DFT results

| Formula | Method | Remark | ε$_∞$ | Static dielectric constant |
|---|---|---|---|---|
| amorphous 78.7ZnO–14.9SiO$_2$–6.4In$_2$O$_3$ (mol%) | r2SCAN+rVV10 | a learned potential made the glass | 3.81 | 11.4 |